DFT results

* Zn5MgS4Se2 in #156, under biaxial strain of +2% in the (0001) plane, other dimensions fixed: PBEsol+D3(BJ) energy difference ΔE with respect to the unstrained lattice 9.037 meV/atom, direction-averaged in-plane stress σip (positive for tension) 3.387 GPa
* UOSe in P4/nmm: r2SCAN cohesive energy 6.30 eV per atom, theoretical density 10.22 g/cm3, formation energy with SOC -2.700 eV per atom; vs experimental value: density 10.4 g/cm³ (tetragonal)